{"formula": "Bi3O7Sb", "sg": "P-1", "xc": "HSE06", "cell volume (Z = 2) [Å³]": 332.2}
{"formula": "Pd5Cu3", "sg": "P4/mmm", "xc": "r2SCAN+SOC", "volume of the conventional unit cell (8 atoms) [Å³]": 109.5}
{"formula": "zirconium palladium antimonide Zr2PdSb3", "sg": "P-4m2", "xc": "r2SCAN", "unit cell volume [Å³]": 135.2, "number of atoms in the cell": 6}
{"formula": "indium selenide In4Se3", "sg": "Pnnm", "xc": "vdW-DF-cx", "unit cell volume (Z = 4) [Å³]": 762.4, "volume per atom [Å³]": 27.23}
{"formula": "potassium lutetium oxide KLuO2", "sg": "P63/mmc", "xc": "PBEsol", "cell volume V (Z = 2) [Å³]": 120.4, "volume per atom [Å³]": 15.05}
{"formula": "nickel tin oxide NiSnO3", "sg": "R3c", "xc": "SevenNet-l3i5 (machine-learned potential)", "cell volume V (hexagonal axes) [Å³]": 342.2, "number of atoms in the cell": 30}
{"formula": "FrLiSeTeZn", "sg": "C2221", "xc": "PET-MAD-S 1.6+D3(BJ) (machine-learned potential)", "conventional cell volume (Z = 4) [Å³]": 585.2}
{"formula": "nickel zinc boride Ni7Zn5B3", "sg": "Pmma", "xc": "PBE", "volume of the unit cell (Z = 2) [Å³]": 320.4, "volume per atom [Å³]": 10.68}
{"formula": "AuCs2I6P", "sg": "P4/mmm", "xc": "PBEsol", "cell volume (Z = 1) [Å³]": 367.0, "volume per atom [Å³]": 36.70}
{"formula": "C4H4AgN3O2", "sg": "Pca21", "xc": "r2SCAN+rVV10", "unit-cell volume (56 atoms) [Å³]": 563.4, "volume per atom [Å³]": 10.06}
{"formula": "fluorite-type LaH2", "sg": "Fm-3m", "xc": "PBEsol", "unit cell volume (Z = 4) [Å³]": 175.2}
{"formula": "W-V-Ru compound WV2Ru", "sg": "Fm-3m", "xc": "PBE", "unit cell volume [Å³]": 225.9, "number of atoms in the cell": 16}
{"formula": "titanium chloride TiCl2", "sg": "Fmm2", "xc": "HSE06+D3", "unit cell volume [Å³]": 229.9, "number of atoms in the cell": 12}
{"formula": "CGe8Si", "sg": "Cm", "xc": "PET-MAD-S 1.6 (machine-learned potential)", "volume of the conventional unit cell (Z = 2) [Å³]": 407.1, "volume per atom [Å³]": 20.36}
{"formula": "rubidium zinc palladium fluoride Rb2Zn3PdF12", "sg": "R-3m", "xc": "r2SCAN", "unit-cell volume (hexagonal axes) [Å³]": 846.7, "number of formula units Z": 3}
{"formula": "Y-Pt-Sn compound YPt2Sn", "sg": "Fm-3m", "xc": "r2SCAN-L", "conventional cell volume [Å³]": 316.5, "number of formula units Z": 4}
{"formula": "Cs2NaInCl4", "sg": "P2/m", "xc": "SevenNet-l3i5 (machine-learned potential)", "cell volume (8 atoms) [Å³]": 288.1}
{"formula": "SnSi5", "sg": "P2/c", "xc": "PBEsol", "cell volume V [Å³]": 264.7, "number of atoms in the cell": 12}
{"formula": "Cu2CoScO5", "sg": "Cc", "xc": "r2SCAN+U", "volume of the unit cell (36 atoms) [Å³]": 403.9}
{"formula": "AsFNa2Sr", "sg": "P4/mmm", "xc": "LDA", "cell volume (5 atoms) [Å³]": 99.76, "volume per atom [Å³]": 19.95}
{"formula": "Sc-Ag-Al compound Sc5Ag4Al", "sg": "P4/mmm", "xc": "r2SCAN+D3(BJ)", "unit cell volume [Å³]": 194.1, "number of atoms in the cell": 10}
{"formula": "CuSe", "sg": "Fm-3m", "xc": "LDA", "unit-cell volume (8 atoms) [Å³]": 124.3, "volume per atom [Å³]": 15.54}
{"formula": "Ga4GeNb4O48Sb4Sc4Ti7", "sg": "Cm", "xc": "r2SCAN", "volume of the unit cell (Z = 2) [Å³]": 1581}
{"formula": "Zr-Ti-V-Ir compound ZrTiV3Ir", "sg": "R3m", "xc": "BEEF-vdW", "volume of the unit cell (hexagonal axes, Z = 3) [Å³]": 286.2}
{"formula": "sodium indium oxide NaInO2", "sg": "I-42d", "xc": "MACE-MPA-0 (machine-learned potential)", "remark": "doubtful: it relaxed to a cell whose proportions differ from the given one's by over 8%", "unit-cell volume (Z = 4) [Å³]": 262.3}
{"formula": "2H graphite (C)", "xc": "GFN1-xTB (tight binding)", "cell volume V (4 atoms) [Å³]": 34.03}
{"formula": "Pt2SSe5Sn", "sg": "P3m1", "xc": "HSE06+D3", "unit cell volume [Å³]": 200.4, "number of atoms in the cell": 9, "volume per atom [Å³]": 22.27}
{"formula": "LiI3·2H2O", "sg": "P1", "xc": "r2SCAN+rVV10", "unit cell volume (10 atoms) [Å³]": 195.1, "volume per atom [Å³]": 19.51}
{"formula": "HfSnO4", "sg": "P21/c", "xc": "SevenNet-0 (machine-learned potential)", "unit cell volume (Z = 2) [Å³]": 152.3}
{"formula": "TiTa3Co8", "sg": "P-4m2", "xc": "PBEsol", "volume of the unit cell [Å³]": 144.8, "number of formula units Z": 1, "volume per atom [Å³]": 12.06}
{"formula": "Cu4La4O4SSe3", "sg": "P4mm", "xc": "PET-MAD-S 1.6 (machine-learned potential)", "unit cell volume [Å³]": 283.7, "number of atoms in the cell": 16}
{"formula": "Au", "sg": "R-3", "xc": "r2SCAN+rVV10", "cell volume V (hexagonal axes) [Å³]": 2279, "number of atoms in the cell": 129}